Simulation summary

According to SG4, Au<sub>4</sub>Mg<sub>2</sub>SiGeS<sub>6</sub>Se<sub>2</sub> (Cm) (remark: doubtful: it relaxed to a cell whose proportions differ from the given one's by over 8%) has a volume of the unit cell (32 atoms) of 684.3 Å³. According to r²SCAN, CsRb(BH<sub>4</sub>)<sub>2</sub> (R-3m) has a volume of the unit cell (hexagonal axes, 36 atoms) of 544.7 Å³ and a volume per atom of 15.13 Å³.